Calculated properties

According to DFT-r2SCAN, Al6P3SbAs2 in Cm (remark: without LO-TO splitting) has a highest-frequency Γ mode without LO–TO splitting of 436 cm-1.
At the DFT-PBEsol level, NiAs-type ScTe in P63/mmc (remark: without LO-TO splitting) shows a highest-frequency Γ mode without LO–TO splitting of 229 cm-1.